DFT results

* Cd3Ru on amorphous ZrO2: r²SCAN with HSE06 band edges (remark: a learned potential made the glass; doubtful) hole Schottky barrier 4.08 eV
* YbMgF4 [C2/c]: r2SCAN meta-GGA ε2 at 0.5 eV excluding the intraband (Drude) term 1.2, ε2 at 0.75 eV excluding the intraband (Drude) term 0.44, ε2 at 1 eV excluding the intraband (Drude) term 0.27, ε2 at 1.25 eV excluding the intraband (Drude) term 0.23, ε2 at 1.5 eV excluding the intraband (Drude) term 0.26, ε2 at 2 eV excluding the intraband (Drude) term 0.45
* Hf₂ZrCo₃ [P4/mmm]: r2SCAN meta-GGA (remark: metallic, and in good metals electrons carry most of the heat) bulk modulus divided by modulus of rigidity 1.85, longitudinal sound velocity vL 4.82 km/s, transverse sound velocity 2.70 km/s, Debye sound velocity vD 3.01 km/s, Debye temperature (ΘD) 354 K, minimum lattice thermal conductivity 0.89 W m-1 K-1
* SrSiF₆ [R3̄]: r2SCAN meta-GGA average QTAIM charge of Sr 1.78 e, average QTAIM charge of Si 3.42 e, average QTAIM charge of F -0.87 e
* FeRh₅ [C2/m]: r2SCAN meta-GGA electric field gradient Vzz at Fe -1.16 ×10²¹ V/m², asymmetry parameter of the electric field gradient at Fe 0.17
* Sb₃O₄Cl [P2/c], hole carriers: r²SCAN with spin–orbit coupling Seebeck coefficient at 600 K and a carrier concentration of 1e+18 cm⁻³ 762 μV/K, Seebeck coefficient at 600 K and a carrier concentration of 1e+19 cm⁻³ 563 μV/K, Seebeck coefficient at 600 K and a carrier concentration of 1e+20 cm⁻³ 365 μV/K, Seebeck coefficient at 600 K and a carrier concentration of 1e+21 cm⁻³ 168 μV/K
* I [Immm]: r²SCAN+rVV10 volume-normalized absorption cross section of a small nanosphere in water (400–700 nm) 8.7 μm²/μm³, volume-normalized absorption cross section of a small nanosphere in water (700–1350 nm) 15 μm²/μm³
* V5W2Mo5 [C2/m]: r2SCAN meta-GGA V 3d orbital occupancy per atom 3.9, mean energy of the filled vanadium 3d states measured from the Fermi level -1.58 eV, W 5d orbital occupancy per atom 5.0, mean energy of the filled tungsten 5d states measured from the Fermi level -2.40 eV, Mo 4d orbital occupancy per atom 5.3, mean energy of the filled molybdenum 4d states measured from the Fermi level -2.48 eV
* Ba₂Ag₃InSb₄ [P4̄m2]: r²SCAN+rVV10 In quadrupolar coupling magnitude 133 MHz, highest NQR transition frequency for In 22.2 MHz
* wurtzite-stannite Cu₂CdGeSe₄, antimony replacing germanium: r²SCAN with HSE06 band edges (+/0) level relative to the valence band maximum 0.64 eV, (+/0) level's depth below the conduction band minimum 0.29 eV
* BaIrCu [C2/m], strontium replacing barium, substitution level 1/12: r²SCAN+SOC (remark: doubtful: it includes the strain energy of another functional's geometry) substitution energy E_sub -0.12 eV
* V₂CP MAX phase: r2SCAN meta-GGA shear modulus 164 GPa, modulus of elasticity in tension 400 GPa, Poisson's coefficient ν 0.22, crystal density 5.46 g/cc, incompressibility K 237 GPa, universal anisotropy factor AU 0.31; vs lab value: density = 5.38 g/cm³ (theoretical density from lattice parameters)
* SrPdGaAl [R3m]: r2SCAN meta-GGA E_f -0.61 eV per atom
* MgB12 [Fm-3m]: r2SCAN meta-GGA K0 209 GPa
* LaRh₂Zn₂ [I4/mmm]: r2SCAN meta-GGA maximum ρλ over the transport axes 21.2 ×10⁻¹⁶ Ω m²
* Sn₄SbTe₇ [P3̄m1], recoil-free γ-ray resonance absorption by antimony-121: r²SCAN+rVV10 δ(Sb) relative to InSb -6.08 mm/s, quadrupolar coupling constant at the Sb nucleus -1.16 mm/s, electric field gradient Vzz at Sb 2.64 ×10²¹ V/m², asymmetry parameter of the electric field gradient at Sb 0.00